## Rb4Ce3VS8 [R-3m]
r2SCAN+rVV10 results
unit cell volume (hexagonal axes): 1317 Å³
number of atoms in the cell: 48

## Ga4TeSe2S [P3m1, no. 156]
PBE+D3(BJ) results
unit cell volume: 200.4 Å³
number of formula units Z: 1

## BaCoP2O7 [P-1]
r2SCAN+U results
unit cell volume: 288.9 Å³
number of atoms in the cell: 22
volume per atom: 13.13 Å³

## AuCuO [P21/m]
r2SCAN results
unit cell volume: 181.4 Å³
number of formula units Z: 4

## CsPt2Se3 [R-3m, no. 166]
PET-OMat-S (machine-learned potential) results
unit cell volume (hexagonal axes, 36 atoms): 1077 Å³
volume per atom: 29.91 Å³

## TaWMo2P4 [Amm2]
PET-OMat-S (machine-learned potential) results
unit cell volume (16 atoms): 238.2 Å³

## Nb3Tl [Pm-3n, no. 223]
PBEsol results
unit cell volume: 147.0 Å³
number of atoms in the cell: 8

## Li2BaSrBi2 [C2/m, no. 12]
LC-ωPBE results
unit cell volume: 366.3 Å³
number of atoms in the cell: 12
volume per atom: 30.52 Å³

## MgIn3O [Pm-3m]
r2SCAN results
unit cell volume: 110.6 Å³
number of atoms in the cell: 5

## Pb2HfTiO6 [P4/mmm]
MACE-MPA-0 (machine-learned potential) results
unit cell volume: 135.1 Å³
number of formula units Z: 1

## VMn3Te8 [R-3m, no. 166]
r2SCAN+rVV10 results
unit cell volume (hexagonal axes, 36 atoms): 971.4 Å³

## Co4CuGa5 [P4/mmm]
r2SCAN results
unit cell volume (10 atoms): 119.2 Å³

## Si3Ge2Sn [Imm2, no. 44]
PBE results
unit cell volume: 286.3 Å³
number of formula units Z: 2

## Ca2MgO3 [Immm]
PBEsol results
unit cell volume: 146.7 Å³
number of atoms in the cell: 12

## Hf3SnO8 [P-4m2, no. 115]
PBE results
unit cell volume (Z = 1): 137.9 Å³
volume per atom: 11.49 Å³

## ZrPd3In2 [P4/mmm, no. 123]
r2SCAN results
unit cell volume: 108.4 Å³
number of atoms in the cell: 6

## FeGa2Cl6 [C2/c]
r2SCAN+U+rVV10 results
unit cell volume: 898.6 Å³
number of formula units Z: 4
volume per atom: 24.96 Å³

## PdNiGe2 [Pmn21]
PBEsol results
unit cell volume (8 atoms): 117.8 Å³
volume per atom: 14.73 Å³

## Hg3ZnSeTe3 [R3m, no. 160]
PBEsol results
unit cell volume (hexagonal axes, 24 atoms): 753.3 Å³
volume per atom: 31.39 Å³

## inverse trirutile iron(III) tellurate
SevenNet-0 (machine-learned potential) results
unit cell volume (Z = 2): 201.1 Å³

## MoTe3O9 [P31c]
r2SCAN+rVV10 results
unit cell volume: 735.8 Å³
number of formula units Z: 4

## ZrSe2 [P42/nmc]
PBE results
unit cell volume (6 atoms): 145.4 Å³

## BaLaCuSe3 [Pnma, no. 62]
r2SCAN+rVV10 results
unit cell volume: 664.8 Å³
number of formula units Z: 4
volume per atom: 27.70 Å³

## Sc3AlN4 [C2/m, no. 12]
CHGNet 0.3.0 (machine-learned potential) results
unit cell volume: 171.6 Å³
number of formula units Z: 2

## 6H-carborundum
PET-OMat-S (machine-learned potential) results
unit cell volume (12 atoms): 125.8 Å³

## Ag5Cl3IBr [Imm2, no. 44]
GFN1-xTB (tight binding) results
unit cell volume: 476.8 Å³
number of formula units Z: 2

## Sc2AuTl [P4/mmm, no. 123]
HSE06 results
unit cell volume: 85.35 Å³
number of atoms in the cell: 4

## K3SeO4F [I4/mcm]
SevenNet-0 (machine-learned potential) results
unit cell volume: 649.8 Å³
number of atoms in the cell: 36

## Ba3Pd7Ge4 [C2/m, no. 12]
r2SCAN results
unit cell volume (28 atoms): 616.3 Å³
volume per atom: 22.01 Å³

## TiSiGe [Fdd2, no. 43]
PBEsol results
unit cell volume: 352.0 Å³
number of formula units Z: 8
volume per atom: 14.67 Å³

## SnGe [Cm, no. 8]
PET-OMat-S (machine-learned potential) results
unit cell volume: 383.4 Å³
number of formula units Z: 8

## Ta2TiVSi8 [Cm, no. 8]
PET-MAD-S 1.6 (machine-learned potential) results
unit cell volume: 336.7 Å³
number of formula units Z: 2
volume per atom: 14.03 Å³